Simulation summary

We ran r2SCAN+U on Cs3Co2F9 (space group C2/c) (at 300 K) and found that its isochoric heat capacity is 2.04 MJ/(m³ K).
When triclinic Y2Co(SO4)2(TeO3)2 (space group P-1) (at 300 K) is calculated with r2SCAN+U, the isochoric heat capacity is 2.15 MJ/(m³ K).